Simulation summary

Formula; Space group; Method; Unit cell volume (Z = 4) [Å³]
PdAu; C2/m, No. 12; vdW-DF-C09; 126.7